formula  symmetry  case  functional  result  measured
rock-salt MgS  Fm-3m  biaxially strained by +2% in the (001) plane  PET-OMat-S (machine-learned potential)  κl,avg (300 K) 10.21 W/m-K; lattice thermal conductivity perpendicular to the c axis at 300 K 9.056 W/m-K; lattice contribution to the c-axis thermal conductivity at 300 K 12.52 W/m-K; average lattice thermal conductivity of the isotopically pure crystal at 300 K 10.49 W/m-K  -
BaSi(BO3)2  R-3  -  HSE06  computed minimum vertical gap between the valence and conduction bands 6.71 eV  -
LiZrPS  R3m  -  HSE06  K_HSE06 58 GPa; shear modulus (HSE06) 32 GPa; Young's modulus calculated with HSE06 82 GPa  -
O2H5Br  Pm  -  optB86b-vdW  ρ 2.07 g/cm3; decomposition energy (negative if stable) 13 meV atom⁻¹  O2H5Br (solid, P21/c): density = 2.11 g/cm³ (258 K)